Computed values

When Y6BiSe5 (C2/m) is calculated with r²SCAN+rVV10, the unit cell volume (Z = 2) is 597.1 Å³.